Simulation summary

Zr5O4N4 (F-43m) was studied in r²SCAN, where its cell volume equals 763.4 Å³, its number of atoms in the cell equals 52 and its volume per atom equals 14.68 Å³.

Y2Pt2In3 (C2/m) was studied in r2SCAN+SOC, where its cell volume equals 309.3 Å³ and its number of atoms in the cell equals 14.

Within r²SCAN, Zr$_{3}$Hf$_{2}$NbN$_{6}$ (P3m1, no. 156) is found to have a cell volume of 140.2 Å³ and a number of formula units Z of 1.

Within PBEsol, Sc$_{2}$OsNi (P4/mmm, no. 123) is found to have a cell volume (Z = 1) of 62.68 Å³ and a volume per atom of 15.67 Å³.

Within PBE+D3(BJ), BiSbSTe$_{2}$ (C2/m, no. 12) is found to have a cell volume (Z = 4) of 590.6 Å³.

CaOsSi$_{3}$ (I4mm, no. 107) was studied in r²SCAN, where its cell volume equals 173.8 Å³ and its number of formula units Z equals 2.

Sr$_{2}$Ca$_{2}$Ru$_{2}$O$_{9}$ (P321, no. 150) was studied in HSE06, where its cell volume equals 616.0 Å³ and its number of atoms in the cell equals 45.

Within PBEsol, Sc$_{2}$AsPO$_{8}$ (Amm2, no. 38) is found to have a cell volume of 294.3 Å³, a number of atoms in the cell of 24 and a volume per atom of 12.26 Å³.

Within PBE, SnGe (R-3m) is found to have a cell volume (hexagonal axes, 12 atoms) of 362.7 Å³ and a volume per atom of 30.22 Å³.

Within PET-OMat-S+D3(BJ) (machine-learned potential), RbLiS (P-6m2, no. 187) is found to have a cell volume of 72.17 Å³ and a number of atoms in the cell of 3.

Within PBE, Tl$_{2}$ZnSiS$_{4}$ (C2/m, no. 12) is found to have a cell volume (Z = 2) of 378.8 Å³.

Within LDA, Al$_{4}$CoNi (P2/m, no. 10) is found to have a cell volume of 74.85 Å³ and a number of atoms in the cell of 6.

Ag3In2Ga5 (C2/c) was studied in r²SCAN, where its cell volume (Z = 4) equals 784.0 Å³.

CsLuZnF$_{6}$ (Pnma, no. 62) was studied in PBE0, where its cell volume (Z = 4) equals 601.9 Å³.

Within r²SCAN, Ca$_{3}$AgSi$_{3}$ (C2/m, no. 12) is found to have a cell volume (Z = 4) of 631.7 Å³.

EuLaZn$_{3}$In (P3m1, no. 156) was studied in HSE03, where its cell volume equals 155.1 Å³, its number of formula units Z equals 1 and its volume per atom equals 25.86 Å³.

LaLuF$_{6}$ (P2/m, no. 10) was studied in LAK, where its cell volume equals 125.4 Å³ and its number of formula units Z equals 1.

Within PBEsol, MgPtPdGe (F-43m) is found to have a cell volume of 241.5 Å³ and a number of atoms in the cell of 16.

Within AM05, Zn$_{3}$Bi (I4/mmm, no. 139) is found to have a cell volume of 149.5 Å³ and a number of formula units Z of 2.

Within r²SCAN, Nb2Ni2Zn3 (C2/m) is found to have a cell volume of 196.0 Å³, a number of atoms in the cell of 14 and a volume per atom of 14.00 Å³.

AuIn$_{4}$ (Ccce, no. 68) was studied in PBEsol, where its cell volume equals 481.8 Å³, its number of formula units Z equals 4 and its volume per atom equals 24.09 Å³.

MgB$_{2}$C$_{2}$ (Pnnm, no. 58) was studied in OFR2, where its cell volume equals 91.94 Å³ and its number of atoms in the cell equals 10.

Ag$_{2}$Au$_{8}$Bi (C2/m, no. 12) was studied in r²SCAN, where its cell volume (Z = 2) equals 426.6 Å³.

ZnInAlSeTe$_{3}$ (P1, no. 1) was studied in r²SCAN, where its cell volume equals 216.2 Å³ and its number of formula units Z equals 1.

Within r²SCAN, Ba$_{2}$Ga$_{2}$Al$_{2}$Se$_{5}$S$_{3}$ (P1, no. 1) is found to have a cell volume of 392.7 Å³, a number of atoms in the cell of 14 and a volume per atom of 28.05 Å³.

Within PET-MAD-S 1.6 (machine-learned potential), Ga4N3P (Cm) is found to have a cell volume (16 atoms) of 214.0 Å³.

Within r²SCAN, Ti$_{5}$Ir$_{3}$Ga$_{2}$ (P3m1, no. 156) is found to have a cell volume of 155.4 Å³ and a number of atoms in the cell of 10.

Within PBEsol+D3(BJ), InP is found to have a cell volume of 201.4 Å³ and a number of formula units Z of 4.

Within r²SCAN, LiMoF$_{4}$ (P2/c, no. 13) is found to have a cell volume (12 atoms) of 129.1 Å³.

SrMo$_{2}$SiGeC (P4mm, no. 99) was studied in BEEF-vdW, where its cell volume equals 102.6 Å³, its number of formula units Z equals 1 and its volume per atom equals 17.10 Å³.

Within r2SCAN+rVV10, CaPt$_{2}$Pb (P6$_{3}$/mmc, no. 194) is found to have a cell volume of 167.2 Å³ and a number of atoms in the cell of 8.

Mg$_{4}$S$_{2}$SeTe (P3m1, no. 156) was studied in LDA, where its cell volume equals 205.6 Å³ and its number of formula units Z equals 1.